| Crystal | Space group | Case | Method | Remark | Result |
|---|---|---|---|---|---|
| CaMnAl4SiO3(PO4)3(OH)5 | C2/m | - | HSE06 | - | sizes of the largest moments within atomic spheres (Mn) 4.23 μB |
| Na3MoO3N | Pmn21 | holes | HSE06 with spin–orbit coupling | The holes are so heavy that they may hop rather than move in bands, which the calculation assumes | highest power factor over relaxation time (300 K) 15 ×10¹⁰ W/(m K² s); highest power factor over relaxation time (600 K) 18 ×10¹⁰ W/(m K² s); highest power factor over relaxation time (900 K) 16 ×10¹⁰ W/(m K² s) |